| Crystal | Symmetry | Case | Functional | Remark | Result |
|---|---|---|---|---|---|
| monoclinic Mn$_{2}$Fe$_{3}$Co$_{2}$Pt | C2/m | +2.4% uniaxial strain along [001] | PBEsol | - | maximum first-shell bond length around manganese 2.503 Å; mean transverse strain ε$_{trans}$ -0.871 % |
| tetragonal BeCdGe$_{2}$P$_{4}$ | I-4 | - | r2SCAN | - | formation enthalpy -0.2 eV/atom |
| (100) monoclinic PdNi$_{4}$ surface | C2/m | 10.8 Å film | PBEsol+SOC | - | vacuum work function 4.9 eV |
| SrPd2Al2 | P4/nmm | (100) surface | r2SCAN | - | surface energy per unit area 1.1 J m-2 |
| monoclinic NiSn$_{6}$Bi | C2/m | - | r2SCAN | - | V/N 29 Å3/atom |
| monoclinic GdCu$_{2}$O$_{4}$ | C2/c | - | r2SCAN | - | computed bandgap 0.4 eV |
| monoclinic Cs$_{2}$ZnO$_{2}$ | P2$_{1}$/c | - | r2SCAN | - | stiffness matrix element C$_{44}$ 10.3 GPa; stiffness matrix element C$_{55}$ 8.0 GPa; stiffness matrix element C$_{66}$ 9.5 GPa; stiffness matrix element C$_{15}$ -1.7 GPa; stiffness matrix element C$_{25}$ -0.8 GPa; stiffness matrix element C$_{35}$ -2.2 GPa |
| Tl3RuBr6 | P21/c | - | r2SCAN+rVV10 | - | energy above the convex hull 42 meV/atom; energy of cohesion 2.97 eV/atom; ρ 6.39 g cm⁻³; E$_{form}$ (SOC) -0.657 eV/atom |
| Na4Dy3PuS8 | R-3m | - | r2SCAN | 4f levels left out | energy above the convex hull 1 meV/atom; ρ 4.90 g cm⁻³; μ$_{net}$ without 4f moments 5 μB per formula unit |
| gallium nitride (000-1)–Zr$_{5}$Si$_{3}$ interface | - | - | r2SCAN with HSE06 band edges | this method failed its lab check | n-type SBH 0.67 eV; p-type SBH 2.49 eV |
| orthorhombic SrGa$_{2}$Te$_{4}$ | Cccm | - | Meep, on r2SCAN+rVV10 with the gap of HSE06 | - | 193 nm extinction ratio as a wire-grid polarizer 21.6 dB; WGP transmission T (λ = 193 nm) 33 % |
| rhombohedral Pd$_{2}$AuSn$_{4}$ | R-3m | neutral vacant Sn site (6-fold site), 28-atom cell | r2SCAN | - | density of states N(E) averaged over approximately E$_{F}$ ± 0.4 eV 0.360 states/eV per atom |
| Li2HgZnF6 | R3 | - | r2SCAN | - | energy above the convex hull 30 meV/atom; energy of cohesion 3.54 eV/atom; ρ 5.89 g cm⁻³; E$_{form}$ (SOC) -2.494 eV/atom |
| trigonal Rb$_{3}$NaCr$_{2}$Cl$_{9}$ | P-3m1 | - | r2SCAN+U+rVV10 shifted to the HSE06 gap | - | computed energy difference ΔE (absorption onset minus band gap) 0.01 eV; direct optical absorption onset E$_{onset}$ at 10 μm⁻¹ 0.67 eV; direct contribution to the absorption coefficient at 589 nm 1.9 per μm; ideal solar cell efficiency η (thickness L = 0.5 μm, direct absorption) 13.3 % |
| copper aluminum diselenide (110) on silicon(110) | - | - | r2SCAN+rVV10 with HSE06 band edges | - | VBO (film − the substrate) -0.781 eV; CBO (film − the substrate) 0.413 eV |
| Ru2VGe | Fm-3m | - | B3LYP | in its own antiferromagnetic order | magnetization M 0.0 μB per atom |